Simulation summary

Ag2O7Pt2 (Fd-3m, cubic) by r2SCAN => distance between the nearest platinum and oxygen atoms 1.96 Å, distance between the nearest silver and oxygen atoms 2.18 Å
BaPd2Si (Pnma, orthorhombic) by r2SCAN => reflectivity at 450 nm 38 %, reflectivity at 550 nm 45 %, reflectivity at 633 nm 52 %, reflectivity at 650 nm 53 %
Cl6Cu2Te (R-3, rhombohedral) by r2SCAN shifted to the HSE06 gap + spin-orbit coupling => theoretical E_onset − Eg 0.15 eV, direct absorption onset at α = 10 μm⁻¹ 2.58 eV, direct optical absorption coefficient α at λ = 589 nm 0.00 per μm, ideal solar cell efficiency η (thickness L = 0.5 μm, direct absorption) 11.9 %
AlB2Ir5La2 (P4/mbm, tetragonal) by r2SCAN => interband ε2 at 0.5 eV 48, interband ε2 at 0.75 eV 42, interband ε2 at 1 eV 26, interband ε2 at 1.25 eV 17, interband ε2 at 1.5 eV 17, interband ε2 at 2 eV 17
K4CuAgSbBi (Cm) by r2SCAN => harmonic average of the effective mass of holes over crystal directions 1.392 m0
Ac3Cs3Se8Th (R-3m, rhombohedral) by r2SCAN+rVV10 => ΔE_hull 33 meV atom⁻¹, energy of cohesion 4.86 eV/atom, calculated density 5.40 g/cm³, formation energy E_f calculated with spin–orbit coupling (SOC) -2.070 eV/atom
melt-quenched amorphous Zr0.84La0.16O1.92 by r2SCAN+rVV10 (remark: a learned potential made the glass) => mass density (ρ) 5.611 g/cm³, elastic modulus (E) 124.689 GPa, average cation CN 6.614, mean bond distance 2.200 Å, formation energy E_f -3.693 eV/atom
Fe2Ge7Y3 (Cmmm, orthorhombic) by r2SCAN => principal component of the electric field gradient at the iron site 1.05 ×10²¹ V/m², ηQ(Fe) 0.20
Pb4SSe2Te (R3m, rhombohedral) by PET-MAD-S 1.6 (machine-learned potential) => Hill shear modulus 22.98 GPa, VRH Young's modulus 59.27 GPa, elastic stiffness constant C11 76.04 GPa, elastic stiffness constant C12 26.72 GPa, elastic stiffness constant C13 37.96 GPa, elastic stiffness constant C33 64.97 GPa
HNaO8P2Zn2 (P-1, triclinic), holes by HSE06 + spin-orbit coupling (remark: The holes are so heavy that they may hop rather than move in bands, which the calculation assumes) => S (900 K, doping 1e+18 cm⁻³) 840 μV K⁻¹, S (900 K, doping 1e+19 cm⁻³) 642 μV K⁻¹, S (900 K, doping 1e+20 cm⁻³) 444 μV K⁻¹, S (900 K, doping 1e+21 cm⁻³) 247 μV K⁻¹
Sr(10-11)/Pb2ZrTiO6(110) [perovskite (100)] junction by r2SCAN+rVV10 (remark: this method failed a lab check: work of separation) => W_sep 2.14 J/m^2
Y2MnMoO6 (P21/c) by r2SCAN+U => enthalpy of formation -2.99 eV/atom
LaPZn5 (P4/mmm, tetragonal) by HSE06 => enthalpy of formation -0.03 eV/atom
Y3ZnAl (Cmcm) by r2SCAN (remark: metallic, and in good metals electrons carry most of the heat) => bulk/shear modulus ratio 1.52, longitudinal sound velocity 4.81 km/s, sound velocity vT (shear mode) 2.85 km/s, average acoustic velocity 3.15 km/s, Debye temperature 320 K, κL,min 0.68 W/m·K
Au4PtY5 (P4/mmm, tetragonal) by r2SCAN => ratio of absorption cross-section to particle volume for a small sphere suspended in water at wavelengths of 400 to 700 nm 31 μm²/μm³, ratio of absorption cross-section to particle volume for a small sphere suspended in water at wavelengths of 700 to 1350 nm 6.0 μm²/μm³
Ag2S3Si (C2/c, monoclinic) by PBEsol (remark: doubtful) => static εr 13.5
RhSi2Y2 (C2/m, monoclinic) by r2SCAN => one-dimensional r.m.s. amplitude of vibration of yttrium atoms at 0 K 0.038 Å, one-dimensional r.m.s. amplitude of vibration of rhodium atoms at 0 K 0.035 Å, one-dimensional r.m.s. amplitude of vibration of silicon atoms at 0 K 0.049 Å
Sc8SbAs3Te4 (R-3m) by r2SCAN => Te-5p N(EF) per eV per Te atom 0.076
Cu2InBSe4 (I-4) by r2SCAN => B NQCC (absolute value) 0.0083 MHz, max. NQR freq. (B) 0.0042 MHz, principal component of the electric field gradient at the selenium site 19.9 ×10²¹ V/m², ηQ(Se) 0.88
N2NbTi (20-21) surface (P6_3/mmc, hexagonal) by r2SCAN => surface energy per unit area 2.12 J/m^2
BiInSnTe4, sheet, +3% uniaxial strain along the shortest lattice vector, other dimensions fixed by HSEsol => theoretical min. direct gap 1.446 eV, E(ε) − E(0) -2.206 meV atom⁻¹, uniaxial membrane stress (negative in compression) 0.917 N/m
CoNi3Si8 (Pm-3m, cubic) by isotropic Eliashberg theory in r2SCAN => isotropic Eliashberg Tc 0.0 K
Ga2Te3 (I4_1md, tetragonal) by HSE06 => me* 0.34 m0 [observed: Ga2Te3 (α, cubic, F-43m): electron mass = 0.39 m_e]
HgP2 (P43212), Ge on P's site, site 8b at 0.19 0.71 0.43 by HSE06 (remark: further charges may be stable) => (0/-) charge transition level above the VBM 0.40 eV, (0/-) charge transition level below the CBM 1.42 eV